DFT results

Formula; Space group; Case; Method; Remark; Result
MoTiN2; P-3m1, trigonal; -; GGA-PBEsol; doubtful; "average DOS within approximately ±0.2 eV of the Fermi level 0.266 states/eV per atom; average Fermi velocity 3.501 10⁵ m/s"
alpha-tin; Fd-3m, cubic; -2.4% [110] uniaxial strain, lateral dimensions fixed; SCAN; -; average DOS within approximately ±0.2 eV of the Fermi level 0.073 states/eV per atom